| compound | symmetry | method | result |
|---|---|---|---|
| tetragonal Fe2RhPt | #123 | r2SCAN | energy above hull 13 meV/atom; cohesive energy 5.39 eV/atom; states at Fermi level 0.50 per eV per atom; unenhanced Sommerfeld coefficient 4.76 mJ/(mol K²); density 12.57 g/cm³; formation energy with spin-orbit coupling -0.269 eV/atom |
| tetragonal Y2NbIr4Ga3 | #115 | r2SCAN | energy above hull 56 meV/atom; cohesive energy 5.94 eV/atom; states at Fermi level 0.62 per eV per atom; unenhanced Sommerfeld coefficient 14.6 mJ/(mol K²); density 11.25 g/cm³; formation energy with spin-orbit coupling -0.770 eV/atom |
| cubic MgZrRuPt | #216 | r2SCAN | energy above hull 52 meV/atom; cohesive energy 5.61 eV/atom; states at Fermi level 0.13 per eV per atom; unenhanced Sommerfeld coefficient 1.28 mJ/(mol K²); density 10.38 g/cm³; formation energy with spin-orbit coupling -0.755 eV/atom |
| V3W3Si2 | R32 | r2SCAN | energy above hull 0.0 meV/atom; cohesive energy 6.31 eV/atom; states at Fermi level 0.37 per eV per atom; unenhanced Sommerfeld coefficient 6.96 mJ/(mol K²); density 11.49 g/cm³; formation energy with spin-orbit coupling -0.388 eV/atom |
| ScRh2 | Fd-3m | r2SCAN | energy above hull 55 meV/atom; cohesive energy 5.70 eV/atom; states at Fermi level 0.57 per eV per atom; unenhanced Sommerfeld coefficient 4.02 mJ/(mol K²); density 8.58 g/cm³ |
| rhombohedral SrAu4Ga2Sn | #166 | r2SCAN | energy above hull 92 meV/atom; cohesive energy 3.43 eV/atom; states at Fermi level 0.28 per eV per atom; unenhanced Sommerfeld coefficient 5.28 mJ/(mol K²); density 10.85 g/cm³; formation energy with spin-orbit coupling -0.378 eV/atom |
| hexagonal In2Ta3Se6 | #187 | r2SCAN+rVV10 | energy above hull 17 meV/atom; cohesive energy 5.01 eV/atom; states at Fermi level 0.29 per eV per atom; unenhanced Sommerfeld coefficient 7.5 mJ/(mol K²); density 8.35 g/cm³; formation energy with spin-orbit coupling -0.779 eV/atom |
| La3YGe2C | Immm | r2SCAN | energy above hull 74 meV/atom; cohesive energy 5.18 eV/atom; states at Fermi level 0.16 per eV per atom; unenhanced Sommerfeld coefficient 2.59 mJ/(mol K²); density 5.71 g/cm³ |